Simulation summary

La2O3(0001) [P-3m1]/Nb(111) [Im-3m] junction | r2SCAN+rVV10 (remark: an idealized interface; this method failed its lab check) | inverse interfacial capacitance density including ionic relaxation -0.5 m²/F | added EOT (electronic + ionic response) -0.2 Å
rhombohedral Ba2LaO6Ta in #148, under uniaxial strain of +2.4% in the [1-100] direction | r2SCAN meta-GGA (remark: doubtful: the cells may differ in a second way, such as a distortion that only some of them made, so their differences needn't come from the stated change) | minimum optical phonon frequency ω_min at the Γ point (imaginary modes negative) 70.29 1/cm
amorphous 24.2Al2O3-43.5SiO2-32.3BaO (mol%) | r2SCAN+rVV10 (remark: a learned potential made the glass) | dens. 3.52 g/cm³
orthorhombic BiNi in #63 | r2SCAN meta-GGA | elastic constant C11 136 GPa | elastic constant C12 78.8 GPa | elastic constant C13 80.0 GPa | elastic constant C22 125 GPa | elastic constant C23 87.0 GPa | elastic constant C33 120 GPa